r2SCAN+rVV10 run on Si–Al–O–N glass (26.9 at.% Si, 11.5 at.% Al, 42.5 at.% O and 19.1 at.% N) (remark: a learned potential made the glass) finished: specific heat capacity in the harmonic approximation at 500 K = 0.977 kJ/(kg K), specific heat capacity in the harmonic approximation at 600 K = 1.04 kJ/(kg K)
DFT (r2SCAN) run on Au3AgIn3Sb2 [I-4m2], -2% biaxial strain in the (110) plane finished: cell length a = 4.747 angstrom, length of lattice vector c = 19.03 angstrom, ρ_calc = 9.976 g/cc, nearest-neighbor distance averaged over all atoms = 2.810 angstrom, minimum first-shell coordination distance d_min of Sb = 2.832 angstrom, longest center-to-vertex distance in the Sb coordination polyhedron = 3.445 angstrom
PBEsol+D3(BJ) run on silver aluminum selenide (AgAlSe2) [#115], -1.5% biaxial strain in the (001) plane finished: strain-induced change in total energy = 1.969 meV per atom, ⟨σ_∥⟩ (tension positive) = -0.902 GPa
DFT (r2SCAN) run on Nb1 Pd2 Pt3 [#11] (remark: metallic, and in good metals electrons carry most of the heat) finished: Pugh ratio (K/G) = 2.60, longitudinal sound velocity = 4.78 km/s, transverse sound velocity = 2.41 km/s, mean sound velocity v_m = 2.70 km/s, T_D = 324 K, κ_min = 0.86 W/m-K